Computed values

DFT-r2SCAN run on lutetium uranium oxide LuU2O6 [Immm, #71] finished: largest atom-resolved magnetic moment = 1.33 μB, saturation magnetization = 0.31 T, abs(P(E_F)) = 100 %, ferromagnetic stabilization energy relative to the lowest competing magnetic order = 13 meV per magnetic atom
DFT-PBE run on Pd2TeCl2 [Ibam, #72] finished: mass density = 4.70 g/cm^3, energy above the lowest-energy combination of other phases = 9 meV per atom, cohesive energy per atom = 3.01 eV atom⁻¹
PBE+D3 run on lithium iodide [Fm-3m, #225], biaxial ε_∥ = +1.5%, (001) plane finished: harmonic average of the effective mass of holes over crystal directions = 0.695 m_0, total energy per atom referenced to zero strain = 1.646 meV per atom, average in-plane stress (tensile positive) = 0.637 GPa
WC run on anatase (titanium dioxide) finished: calculated bandgap energy = 2.03 eV [measured: band gap = 3.2 eV (anatase, bulk value)]
DFT-r2SCAN run on cobalt antimony sulfide [P3m1, #156] finished: mass density = 5.82 g/cm^3, energy above the lowest-energy combination of other phases = 254 meV per atom, cohesive energy per atom = 3.52 eV atom⁻¹, density of states at the Fermi level = 0.35 per eV per atom [measured: CoSbS (parastibite, orthorhombic, Pbca): density = 6.9 g/cm³]
DFT-PBEsol run on In3P2Sb [Imm2, #44] finished: a-axis length = 4.301 Å, lattice parameter b = 12.91 Å, lattice constant c = 6.084 Å, mass density = 5.190 g/cm^3, mean nearest-neighbour distance = 2.588 Å
DFT-r2SCAN run on Li-Pt-Be compound LiPt4Be2 [P4/mmm, #123] finished: mass density = 15.20 g/cm^3, energy above the lowest-energy combination of other phases = 133 meV per atom, cohesive energy per atom = 5.12 eV atom⁻¹, density of states at the Fermi level = 0.31 per eV per atom
r2SCAN+rVV10 run on indium zirconium bromide In2ZrBr6 [P4/mnc, #128] finished: net magnetic moment μ = 0.00 μ_B/atom
SevenNet-0 (machine-learned potential) run on manganese(II,III) oxide [I4_1/amd, #141], ε_biax = +2% in the (100) plane, all other strains zero (remark: not the ground state) finished: total energy per atom referenced to zero strain = 6.630 meV per atom, average in-plane stress (tensile positive) = 4.293 GPa
PBE-D3 run on CHA-type AlPO4 with Mg and a proton finished: NH3 binding energy = 169 kJ mol⁻¹, H2O binding energy = 101 kJ mol⁻¹, PH3 binding energy = 73.1 kJ mol⁻¹, maximum diameter of a sphere that can diffuse through = 3.4 Å
r2SCAN+D3 run on NbS2Cl2 [C2/m] finished: calculated Kane parameter E_p for the transition across the lowest direct bandgap = 0.00 eV
DFT-r2SCAN run on ruthenium copper aluminum silicide RuCu2AlSi [Cmcm, #63] finished: mass density = 7.71 g/cm^3, cohesive energy per atom = 4.85 eV atom⁻¹, density of states at the Fermi level = 0.217 per eV per atom
DFT-PBEsol run on β-nickel diarsenide(100) surface, 4.7 Å thick finished: surface energy per unit area = 1.58 J/m²
DFT-r2SCAN run on rubidium copper titanium telluride RbCuTiTe3 [C222_1, #20] finished: net magnetic moment μ = 0.00 μ_B/atom
DFT-PBE run on L12 Ag3Au [Pm-3m, #221] finished: heat of formation = -0.05 eV atom⁻¹
DFT-r2SCAN run on Mg2InSbO6 [R3, #146] finished: electronic contribution to the dielectric constant from r2SCAN = 3.71